non-crystalline Ge0.37Sb0.29Se0.26S0.08 was studied in r2SCAN with HSE06's shift (remark: a learned potential made the glass), where its real part of the refractive index at 1550 nm equals 4.274. non-crystalline Te0.52Sb0.34P0.14 was studied in r2SCAN with HSE06's shift (remark: a learned potential made the glass), where its real part of the refractive index at 1550 nm equals 4.937. Within r2SCAN with HSE06's shift, non-crystalline Ge0.43Te0.33Se0.24 (remark: a learned potential made the glass) is found to have a real part of the refractive index at 1550 nm of 3.946. non-crystalline Se0.49Ge0.37Te0.14 was studied in r2SCAN with HSE06's shift (remark: a learned potential made the glass), where its real part of the refractive index at 1550 nm equals 2.994.